First-principles data

compound; space group; case; theory; remark; result
Ir2Ga3; #164; -; r²SCAN; -; calculated band-gap energy (incl. SOC) 0.00 eV
perovskite sodium antimonate; #62; -; r²SCAN; -; net magnetization 0.00 μB/atom
Sc3RhIr2; P4/mmm; -; r²SCAN; -; "average atomic basin volume of scandium from Bader analysis 9.6 Å³; average atomic basin volume of rhodium from Bader analysis 22.4 Å³; average atomic basin volume of iridium from Bader analysis 24.0 Å³"
Ba2H3I; #164; -; r²SCAN; -; formation energy from the elements -1.06 eV per atom
Be2SnSiAs4; Pc; -; HSE06; -; calculated band gap 1.17 eV
KNaCu2Se2; #164; -; optB88-vdW; -; formation energy from the elements -0.71 eV per atom
HfZr2Ti2N5; I4mm; neutral Ti-on-Zr antisite (site 2 of 2), 50-atom cell; r2SCAN+SOC; -; density of states within about 0.4 eV of the Fermi energy 0.399 states/eV per atom
ScB3N4; #215; ordered P-42m structure; PBEsol; doubtful: a label or description may not fit the structure that was computed; energy per atom referenced to the P-43m atomic arrangement 0.017 meV per atom
V2O5; Fdd2; -; r²SCAN; signs depend on the cell's orientation; "purely electronic Pockels coefficient r42 -2.09 pm/V; purely electronic Pockels coefficient r33 -2.28 pm/V; purely electronic Pockels coefficient r51 -1.45 pm/V; purely electronic Pockels coefficient r23 -1.48 pm/V; purely electronic Pockels coefficient r13 -1.08 pm/V"
Np2NCl3; C2/m; -; r2SCAN+U; -; "average Bader charge of Np 1.97 e; average Bader charge of N -1.72 e; average Bader charge of Cl -0.74 e"
WSe2/Mo0.25W0.75S2 van der Waals heterostructure; -; -; r2SCAN+rVV10; -; "Eb 17.7 meV/Å²; d_int 3.50 Å; interlayer dipole step -0.0269 eV"
KBi2Cl7; #2; -; r2SCAN+rVV10; -; calculated band gap 3.77 eV
Li5PSe; #123; cell parameters taken from Li5PS; LDA; -; hole effective mass (harmonic mean over directions) 0.431 mₑ
Ca2IrPdZn; #44; -; r²SCAN; -; "unscreened plasma frequency 4.3 eV; rms Fermi velocity √⟨v_F²⟩ 0.64 ×10⁶ m/s; logarithmic average phonon frequency ω_log 12 meV; α²F(ω)/ω-weighted RMS phonon energy 15 meV; Eliashberg function moment 2∫ω α²F(ω) dω 50 meV²; energy below which phonons contribute 50% of the EPC constant λ 12 meV"
copper(II) hydrogen selenite; #14; T = 300 K; r2SCAN+rVV10; -; lattice thermal conductivity along the a axis 1.9 W/mK
BaSb2O4; #12; -; r2SCAN+rVV10; -; "me* (8° from [001]) 0.67 mₑ; me* along b 2.8 mₑ; electron effective mass m* along a direction tilted 8° from the reciprocal axis a* 3.8 mₑ"
Fr2KTlBr6; #225; -; r2SCAN+rVV10; -; formation energy from the elements -1.46 eV per atom
Ta2NbAu; #65; -; r²SCAN; -; "abs. cross section per particle volume (small sphere in water, 400–700 nm) 15 μm²/μm³; abs. cross section per particle volume (small sphere in water, 700–1350 nm) 3.5 μm²/μm³"
pyrochlore yttrium pyrogermanate; -; -; r²SCAN; -; calculated band gap 4.10 eV
Sc2Zr5O13; R3; at 300 K; r²SCAN; -; "cubic anharmonic force as a percentage of the harmonic force at classical thermal displacements 12; % of heat-carrying phonon scattering from 4ph processes 8; coherences' conductivity κC as a percentage of total lattice thermal conductivity 59"
Ca2MnO3; P-3m1; -; r²SCAN; -; compression modulus 129 GPa
Y3Pt2Ge4; #12; -; r²SCAN; -; volume per atom 20.7 Å³/atom
ScTa4Fe5; #123; -; HSE06; doubtful: it includes the strain energy of another functional's geometry; formation energy from the elements 0.16 eV per atom
Zr2NiRuBi2; #122; T = 600 K; r²SCAN; -; "median mean free path Λ of thermal energy carriers 34 nm; median group velocity vg of the heat carriers 2.3 km/s; thermal-conductivity-weighted median phonon lifetime 14 ps"
La6FeCl11; #12; -; r2SCAN+rVV10; -; largest sphere-integrated spin magnetic moment 0.72 μB
BaAlH4I; #12; -; r²SCAN; -; "average Bader charge of Ba 1.53 e; average Bader charge of Al 2.30 e; average Bader charge of H -0.77 e; average Bader charge of I -0.74 e"
Fm-3m Pt(100) on R-3m CuRhO2(01-12); -; -; r2SCAN+rVV10; -; "shortest nearest-neighbor distance across the interface 2.10 Å; dipole potential step across the interface 1.04 eV"
KAl2GeAs; #62; -; Boltzmann equation in r2SCAN+rVV10; -; "relative coherence contribution to the lattice thermal conductivity at 300 K (BTE, r2SCAN) 2.97 %; lattice thermal conductivity anisotropy κ_max/κ_min at 300 K (dispersion-corrected r2SCAN) 2.4; smallest principal value of the lattice thermal conductivity tensor at 300 K from r²SCAN with van der Waals interactions 3.64 W/mK; mode-averaged phonon linewidth normalized by frequency at 300 K in r2SCAN with van der Waals corrections 1.0 %; average lattice thermal conductivity at 300 K from the Boltzmann transport equation with r2SCAN 5.80 W/mK"
Zn4TeSSe2; Cm; +1.2% uniaxial strain along [010]; PET-OMat-S (machine-learned potential); -; "strain energy 0.736 meV per atom; stress along the uniaxial loading direction (positive for tension) 0.826 GPa"
Sb2Se2S; #160; -; r2SCAN+rVV10 and r2SCAN; -; "peak electromechanical coupling k² of the shear thickness mode 3.1 %; maximum effective transverse piezoelectric stress constant of a clamped thin film 2.50 C m⁻²; maximum piezoelectric energy-harvesting figure of merit (FOM) 2.9 GPa"
SrRhZn11; #12; -; r²SCAN; -; "bare Drude plasma energy 4.84 eV; lowest unscreened intraband plasma energy over electric-field directions 3.65 eV; lowest plasmon energy 12.16 eV; LSPR quality factor −ε′/ε″ (λ = 633 nm) 0.57; total solar absorptance of an opaque surface 29 %; visible light transmittance of a 10 nm film 21 %"
film of Er3Si5 on 3C-SiC(100); -; -; r2SCAN with HSE06 band edges; "this method failed its lab check; 4f levels left out"; "n-SBH 0.09 eV; p-SBH 2.13 eV"